Computed values

- CoRhPd in Cmcm: DFT-r2SCAN absorption of a small sphere in water (400 to 700 nm) 9.9 μm²/μm³, absorption of a small sphere in water (700 to 1350 nm) 2.8 μm²/μm³
- CdRh2O4 in Fd-3m: r²SCAN+rVV10 formation energy -1.08 eV per atom
- Ta5W4Pt in P4/mmm: DFT-r2SCAN interband ε2 (3 eV) 17, interband ε2 (5 eV) 19
- Cu3AsSe3S in Cm, electrons: r²SCAN with spin–orbit coupling (remark: The undoped crystal's own electrons and holes change the coefficient by 10 μV/K or more up to 10²¹ per cm³ at 300 K, up to 10²¹ at 600 K and up to 10²¹ at 900 K, and the second set's often at heavier doping and lower temperature too. Those values, of which some even have their sign reversed, hang on the overlap, and on giving electrons and holes the same relaxation time. r2SCAN can close a real gap. HSE06 gives these bands no gap) highest power factor over relaxation time (300 K) 0.063 ×10¹⁰ W/(m K² s), highest power factor over relaxation time (600 K) 0.055 ×10¹⁰ W/(m K² s)
- Cs₅HI₄ in I4, No. 79: r²SCAN+rVV10 mean electron effective mass 0.84 electron masses
- α-W₂YKO₈: DFT-r2SCAN (remark: without LO-TO splitting) highest zone-center phonon frequency 940 cm⁻¹
- Pd₄CaSi₄ in P4₂/nmc, No. 137: DFT-r2SCAN resistivity times mean free path along worst axis 21.2 ×10⁻¹⁶ Ω m²
- amorphous Si₂₆.₃Mg₁₄.₈O₄₁.₈N₁₇.₁: r²SCAN+rVV10 (remark: a learned potential made the glass) mean Born charge (Mg) 2.07 e, mean Born charge (N) -2.13 e, mean Born charge (O) -1.82 e, mean Born charge (Si) 3.10 e
- Au₃Mn in P6₃/mmc, No. 194: DFT-r2SCAN sizes of spin moments (with spin-orbit coupling, Mn) 4.35 μB
- Gd₃ONSe₂ in C2/m, No. 12, at 300 K: DFT-r2SCAN lattice thermal conductivity (a) 3.3 W/(m K), lattice thermal conductivity (b) 5.8 W/(m K), lattice thermal conductivity (c) 3.0 W/(m K)
- Al₆CoFe₅(011) surface in P2/m, No. 10, terminated by Al over Fe, Al and Co: DFT-r2SCAN work function 4.14 eV
- Cr₄AlSiS₈ in P2₁, No. 4: r²SCAN+U volume 19.3 Å³ per atom
- CrNi9Si2 in P4/mmm: DFT-r2SCAN states at the Fermi level per eV per atom of its element (Cr 3d) 0.94, states at the Fermi level per eV per atom of its element (Ni 3d) 0.66, states at the Fermi level per eV per atom of its element (Si 3p) 0.14
- cubic InP(110)/tetragonal AlGaAs₂(100) [zincblende (110)] heterointerface: r²SCAN+rVV10 (remark: not checked against measurements) valence offset (film less substrate) -0.12 eV, conduction offset (film less substrate) -0.44 eV
- Ba3TiO5 in I4/mcm: derived from HSE06, and from the study of self-trapping (r²SCAN, with the carrier's self-interaction removed), with any spin-orbit correction calculated band gap, with any spin-orbit shift, less the depth of the self-trapped hole's level 2.90 eV
- Cu₂B₂O₅ in C2/m, No. 12: r²SCAN+U volume 11.6 Å³ per atom
- AlLiGe in F-43m, No. 216, at 300 K: DFT-r2SCAN frequency below which heat is carried (50%) 67 cm-1, frequency below which heat is carried (90%) 147 cm-1
- SnPt₂LaSb in P4/nmm, No. 129: DFT-r2SCAN colour CIELAB (L*) 74, colour CIELAB (a*) -5, colour CIELAB (b*) 6, colour CIELAB (C*) 8
- monolayer MoSe2 on Sn(101): r²SCAN+rVV10 with HSE06 band edges (remark: this method failed a lab check: a barrier's change between two contacts, against spectra) electron barrier 0.774 eV, hole barrier 1.031 eV
- Y2Ni4AlSi3 in P-4m2: DFT-r2SCAN bulk modulus 144 GPa
- bcc Nb, -1% biaxial strain in the (001) plane: MS2 density of states within about 0.2 eV of the Fermi level 1.541 states/eV per atom, mean Fermi velocity 5.523 10⁵ m/s
- V₃SiC₂ in P6₃/mmc, No. 194: DFT-r2SCAN nearest neighbours (V–C) 2.01 Å, nearest neighbours (V–Si) 2.56 Å
- CoAsP in P2₁/c, No. 14: r²SCAN with spin–orbit coupling valence spin splitting 0.00 meV, valence spin splitting coefficient α 0.00 eV Å, conduction spin splitting 0.00 meV, conduction spin splitting coefficient α 0.00 eV Å
- Na₂K₄Si₆O₁₅ in C2/c, No. 15, Tb at the Na position (TbNa), in the growth that favours it most: r²SCAN with HSE06 band edges (remark: further charges may be stable) formation energy with Fermi level in mid gap -0.57 eV